DFT results

When BrPSr<sub>2</sub> (I4<sub>1</sub>/amd, No. 141) is calculated with optB88-vdW, the cell volume V is 504.0 Å³ and the number of formula units Z is 4.

When Al<sub>11</sub>CuTi<sub>4</sub> (I4/mmm, No. 139) is calculated with r2SCAN, the volume of the unit cell (32 atoms) is 485.1 Å³.

We ran r2SCAN on AsHSr (P2<sub>1</sub>/m, No. 11) and found that its cell volume V is 134.3 Å³ and its number of atoms in the cell is 6.

When I<sub>4</sub>La<sub>3</sub>Na (P-3m1, No. 164) is calculated with r2SCAN+rVV10, the unit cell volume is 259.4 Å³ and the number of atoms in the cell is 8.

We ran MACE-MPA-0 (machine-learned potential) on AuCoO<sub>2</sub> (R-3m, No. 166) and found that its unit cell volume (hexagonal axes, 12 atoms) is 140.8 Å³.

When SSeSn (I2<sub>1</sub>2<sub>1</sub>2<sub>1</sub>, No. 24) is calculated with PBEsol, the cell volume V (Z = 4) is 347.5 Å³ and the volume per atom is 28.96 Å³.

When cesium tin fluoride (Pnma, No. 62) is calculated with r2SCAN, the volume of the conventional unit cell (Z = 4) is 447.4 Å³.

When RhV (Cmmm, No. 65) is calculated with HSE06, the cell volume V (Z = 4) is 105.8 Å³.

We ran PBEsol on Zr2Pt2AlBi (I-42d) and found that its volume of the conventional unit cell is 504.9 Å³, its number of formula units Z is 4 and its volume per atom is 21.04 Å³.

We ran LDA on Ga<sub>5</sub>In<sub>3</sub>S<sub>3</sub>Se<sub>5</sub> (P3m1, No. 156) and found that its volume of the conventional unit cell is 382.6 Å³ and its number of formula units Z is 1.

When AgLiNb<sub>2</sub>O<sub>6</sub> (R3, No. 146) is calculated with PBE, the unit cell volume (hexagonal axes, Z = 3) is 359.2 Å³.

When yttrium oxybromide (P4/nmm, No. 129) is calculated with rev-vdW-DF2, the unit cell volume is 121.2 Å³, the number of atoms in the cell is 6 and the volume per atom is 20.20 Å³.